crystal & space group & system & theory & remark & energy of formation [eV per atom] & lab value \\
\hline
germanium ditelluride (GeTe₂) & I-42d, #122 & - & BEEF-vdW & doubtful: it includes the strain energy of another functional's geometry & 0.02 & - \\
Y3RhGa3Sn2 & P-62m & - & DFT (r2SCAN) & - & -0.78 & - \\
Ga₂Co₅Mn & I4/mmm, #139 & - & DFT (r2SCAN) & - & -0.14 & - \\
Tl3U2VSe6 & C2/m & - & r2SCAN+rVV10 & - & -1.08 & - \\
AlNiP & P63/mmc & - & MS-B86bl & - & -0.26 & - \\
Co2B & Pnma & - & DFT-PBEsol & - & -0.26 & - \\
Al5P2AsBi2 & C2 & - & hybrid DFT (HSE06) & - & -0.38 & - \\
Nb₃Se₅Cl₇ & P2₁/m, #11 & - & r2SCANh & - & -1.23 & - \\
As₆O₁₃ & P2₁/m, #11 & - & DFT (r2SCAN) & - & -1.06 & - \\
GaNi₅As & P4/mmm, #123 & - & DFT (r2SCAN) & - & -0.28 & - \\
Al₂AuCuO₄ & P-6m2, #187 & 1/1 superlattice & WC & - & -2.01 & - \\
SrPdO2 & Cmcm & - & DFT (r2SCAN) & - & -1.77 & - \\
ZrRu4Zn2Ge & P4/mmm & - & DFT (r2SCAN) & - & -0.29 & - \\
RbK₂GdP₂O₈ & P-3m1, #164 & - & DFT (r2SCAN) & - & -2.78 & - \\
FeMn & Pmma, #51 & - & DFT (r2SCAN) & - & 0.14 & - \\
Sn₂CdBeSb₄ & I-4, #82 & - & PET-OMAD-S (machine-learned potential) & - & 0.03 & - \\
Pd₄VTa₅ & Cmmm, #65 & - & PET-MAD-S 1.6 (machine-learned potential) & - & -0.26 & - \\
CaGaN & P4/nmm & - & hybrid DFT (HSE06) & doubtful: it includes the strain energy of another functional's geometry & -0.72 & - \\
Th₃P₂N₂ & R-3m, #166 & - & DFT (r2SCAN) & - & -1.85 & - \\
CePdF6 & P-31c & - & DFT (r2SCAN) & - & -2.96 & - \\
FeNi8 & P-31m & - & DFT (r2SCAN) & - & -0.04 & - \\
Ba₄InC₆H₄ & P-3m1, #164 & - & r2SCAN+rVV10 & - & -0.34 & - \\
PdNiTe₄ & P2/m, #10 & - & r2SCAN+rVV10 & - & -0.29 & - \\
SnInLa₂ & P4/mmm, #123 & - & DFT (r2SCAN) & - & -0.73 & - \\
Ga₂IrRhLa & I-4m2, #119 & - & DFT (r2SCAN) & - & -0.86 & - \\
PtTi₂HfN & P4/mmm, #123 & - & DFT (r2SCAN) & - & -1.31 & - \\
Al₄₇Mo₉Ti₈ & Pmmm, #47 & - & DFT (r2SCAN) & - & -0.38 & - \\
ordered W₀.₂₅Mo₀.₇₅ & P4/mmm, #123 & - & DFT (r2SCAN) & - & 0.00 & - \\
Mn₂LuPbTe₈ & P3m1, #156 & - & r2SCAN+rVV10 & - & -0.49 & - \\
AgRb₃O₂ & Ibam, #72 & - & r2SCAN+D3(BJ) & doubtful: it includes the strain energy of another functional's geometry & -1.00 & - \\
Nb₆CS₂ & P2₁/c, #14 & - & DFT (r2SCAN) & - & -0.62 & - \\
aluminum orthoarsenate (AlAsO₄) & C222₁, #20 & - & DFT-PBEsol & - & -2.03 & AlAsO4 (P3121): formation enthalpy -1431.1 kJ/mol (298.15 K) \\